Simulation summary

| compound | space group | theory | theoretical least direct gap [eV] |
|---|---|---|---|
| monoclinic Ca3Cu3(PO4)4 | P2_1/c | HSE | 3.99 |